First-principles data

* Al1 Au1 Hg2 Se4 in I-42m, no. 121: DFT (r2SCAN) volume of the unit cell 429.5 Å³, number of formula units Z 2